When GaAlTe3 (gallium aluminum telluride) (Cc) (temperature: 300) is calculated with Boltzmann equation in PBEsol, the directionally averaged lattice thermal conductivity κl at 300 K from the phonon BTE with PBEsol force constants is 2.37 W m⁻¹ K⁻¹, the phonon thermal conductivity κph in the direction where it is lowest, from the Boltzmann equation with the PBEsol functional at 300 K is 1.76 W m⁻¹ K⁻¹, the ratio of highest to lowest directional lattice thermal conductivity at 300 K from the Boltzmann transport equation with PBEsol is 1.64, the mean frequency-normalised phonon broadening at 300 K from Boltzmann transport with the PBEsol functional is 1.15 % and the fraction of lattice thermal conductivity due to wave-like tunneling at 300 K from the Boltzmann transport equation with PBEsol is 2.31 %.